DFT results

We ran r2SCAN+U on SrNiF6 (space group R-3) and found that its unit cell volume (hexagonal axes) is 321.8 Å³, its number of atoms in the cell is 24 and its volume per atom is 13.41 Å³.